a-Ge23S25Se24Si28
functional: r²SCAN with HSE06's shift
remark: a learned potential made the glass
optical constant n at 1550 nm: 2.681

Al0.25Ga0.75N/Al0.625Ga0.375N heterostructure, coherently strained to (0001)-oriented GaN
functional: HSE06 + spin-orbit coupling
remark: this method failed a lab check: barrier for holes
VBO (Al0.25Ga0.75N relative to Al0.625Ga0.375N): 0.174 eV